Formula & Symmetry & System & Theory & Result \\
\hline
La2Ir4ZnSb3 & P-4m2 & - & DFT (r2SCAN) & theoretical band gap in the presence of spin-orbit coupling 0.00 eV \\
ordered Rb$_{0.2}$Cs$_{0.2}$K$_{0.6}$F & Cm, monoclinic & - & DFT-PBEsol & direction-averaged optical dielectric constant 2.154; static refractive index n(0) averaged over directions 1.468 \\
Ga2TeSeS & Cc & 300 K & r²SCAN+rVV10 & ω at 50% κ$_{ph}$ accumulation (100 nm grains) 38 cm^-1; ω at 90% κ$_{ph}$ accumulation (100 nm grains) 98 cm^-1 \\
ZnZrSc$_2$N & P4/mmm, tetragonal & - & DFT (r2SCAN) & Sc-3d N(E$_F$) per eV per Sc atom 0.52; Zr-4d N(E$_F$) per eV per Zr atom 0.71; Zn-3d N(E$_F$) per eV per Zn atom 0.017; N-2p N(E$_F$) per eV per N atom 0.034 \\
VSn$_2$LiO$_6$ & P2$_1$/c, monoclinic & - & r²SCAN+U & μ$_{0M}$ 0.00 T; ferromagnetic stabilization energy relative to the lowest competing magnetic order -1 meV per magnetic atom \\
HfCaGe$_2$O$_7$ & C2, monoclinic & - & DFT (r2SCAN) & max. polar LO freq. 919 cm^-1 \\
WRh3 on BP(001) & - & - & DFT (r2SCAN) & areal energy density of the interface 1.33 J/m^2 \\
Ca$_3$P$_2$ & Ia-3, cubic & T = 600 K & r²SCAN+rVV10 & ω at 50% κ$_{ph}$ accumulation (100 nm grains) 57 cm^-1; ω at 90% κ$_{ph}$ accumulation (100 nm grains) 170 cm^-1 \\
ZrPd$_3$/N-terminated diamond (100) contact & - & - & DFT (r2SCAN) & areal energy density of the interface 3.49 J/m^2 \\
NaYbSiO4 & Pnma & - & hybrid DFT (HSE06) & theoretical direct band gap 4.88 eV \\
AlAuNb$_4$ & Cmmm, orthorhombic & - & DFT (r2SCAN) & width of the hyperbolic region 0.00 eV; mean imaginary part of the interband dielectric function from 800 to 2500 nm 44 \\
RhSrF$_6$ & R-3, rhombohedral & - & DFT (r2SCAN) & energy above the hull (EAH) 36 meV per atom; E$_{coh}$ 4.24 eV atom⁻¹; density 4.09 g/cm^3 \\
SrC2O2N2 & R3c & O on N's site, site 18b at 0.04 0.13 0.38 & r²SCAN with HSE06 band edges & emission FWHM at room temperature for hole capture in charge state -1 1.00 eV \\
YZnNiSn2 & I-4m2 & on the lattice of YZnNiGe2 & SevenNet-0 (machine-learned potential) & minimum optical phonon frequency ω$_{min}$ at the Γ point (imaginary modes negative) -81.27 cm^-1 \\
Cr$_2$Sc$_2$Si$_2$C & C2/m, monoclinic & - & DFT (r2SCAN) & theoretical E$_g$ 0.0 eV \\
TaUKO$_6$ & Imma, orthorhombic & - & DFT (r2SCAN) & shortest Ta–O bond length 1.95 Å; shortest U–O bond length 2.06 Å; shortest K–O bond length 2.82 Å \\